r²SCAN+rVV10 and r²SCAN predicts that Zn2In2S5 (space group #160) has a directionally averaged high-frequency permittivity of 7.21.